Computed values

Crystal & Space group & System & Method & Result \\
\hline
alpha-Zn$_{2}$V$_{2}$O$_{7}$ & - & electrons & r2SCAN + spin-orbit coupling & maximum PF/τ at 300 K 13 ×10¹⁰ W/(m K² s); maximum PF/τ at 600 K 18 ×10¹⁰ W/(m K² s); maximum PF/τ at 900 K 19 ×10¹⁰ W/(m K² s) \\
rhombohedral Ba$_{2}$Pd$_{2}$Ga & R$\bar{3}$m, no. 166 & - & r2SCAN+rVV10 & volume 31.9 A^3/atom \\
tetragonal Ba$_{2}$AgAu$_{4}$Si$_{3}$ & P$\bar{4}$m2, no. 115 & - & r²SCAN & calculated energy band gap 0.00 eV \\
monoclinic Mg$_{13}$Rh & C2/m, no. 12 & - & r²SCAN & spectral width of the hyperbolic regime 0.00 eV; interband ε$_{2}$ averaged over 800–2500 nm 68 \\